Calculated properties

Formula & Symmetry & Method & Unit cell volume (2 atoms) [Å³] \\
\hline
L10 FePt & P4/mmm & SevenNet-l3i5 (machine-learned potential) & 28.14 \\